* Eu2F2Te (space group I4/mmm): DFT (r2SCAN) net moment per formula unit 14.0 μB
* AgCl3FK2 (space group Immm): r2SCAN+rVV10 net moment per formula unit 0.00 μB
* FeMn2O6Ta (space group R3): PBE+U (remark: other calculations of this phase find no net moment) net moment per formula unit 5.0 μB
* Cs2I6SbTl (space group Fm-3m): hybrid DFT (HSE06) net moment per formula unit 0.00 μB
* CaGdO2 (space group R-3m): DFT (r2SCAN) net moment per formula unit 0.00 μB
* Be2Cu4La (space group I4/mmm): DFT (r2SCAN) net moment per formula unit 0.00 μB
* Al2MgOs2Ru4Si7 (space group P-1): DFT (r2SCAN) net moment per formula unit 0.00 μB
* Fe4Nb4Si7 (space group I4/mmm): DFT (r2SCAN) net moment per formula unit 0.00 μB
* FeNiAu2 (space group P4mm): DFT (r2SCAN) net moment per formula unit 3.86 μB
* cotunnite F2Sr: DFT (r2SCAN) net moment per formula unit 0.00 μB
* NTi (space group P-6m2): DFT (r2SCAN) (remark: another spin order may be lower) net moment per formula unit 0.76 μB
* CCaY2 (space group P6_3/mmc): DFT (r2SCAN) net moment per formula unit 0.45 μB
* As2Cu2U (space group P-3m1): PBEsol+SOC (remark: other calculations of this phase find no net moment) net moment per formula unit 1.73 μB
* ClNpO2 (space group P2_1/m): r2SCAN+rVV10 net moment per formula unit 0.00 μB
* AgAs2Na5 (space group R-3m): DFT (r2SCAN) net moment per formula unit 0.00 μB
* tetrataenite (FeNi): BLYP net moment per formula unit 3.10 μB
* Cl6FeKLu (space group P312): TPSS (remark: another spin order may be lower) net moment per formula unit 4.00 μB
* Co3Mn5 (space group Im-3m): r2SCAN+rVV10 net moment per formula unit 20.12 μB
* BMgMnO4 (space group P2_1/c): r2SCAN+U+rVV10 net moment per formula unit 0.00 μB
* MnBi2O6 (space group P-31m): DFT (PBEsol) (remark: other calculations of this phase find no net moment) net moment per formula unit 2.60 μB
* Ni2SbZr5 (space group I4/mcm): DFT (r2SCAN) net moment per formula unit 0.00 μB
* HoAg2Ga (space group F-43m): DFT (r2SCAN) (remark: 4f moments left out) net moment per formula unit 0.00 μB
* Cu3S8Ta2Tl3 (space group C2): DFT (r2SCAN) net moment per formula unit 0.00 μB
* NiO9P2Ta (space group Pnma): r2SCAN+U net moment per formula unit 0.00 μB
* YbSiH6 (space group C2/c): DFT (PBE) net moment per formula unit 0.00 μB
* Cu2FeAlO4 (space group P-3m1): DFT (PBEsol) (remark: other calculations of this phase find no net moment) net moment per formula unit 1.00 μB
* EuCuAs (space group I41md): DFT (PBEsol) net moment per formula unit 7.00 μB
* hureaulite (Mn5(HPO4)2(PO4)2·4H2O): r2SCAN+U (remark: the magnetic order is undecided) net moment per formula unit 5.00 μB
* BeLiPt2 (space group P4/mmm): DFT (r2SCAN) net moment per formula unit 0.00 μB
* Ag2MgMn2O6 (space group R-3): DFT (r2SCAN) net moment per formula unit 6.00 μB
* Hf4NaS7 (space group R3m): r2SCAN+rVV10 net moment per formula unit 0.00 μB
* PPd4 (space group Pm): DFT (r2SCAN) net moment per formula unit 0.00 μB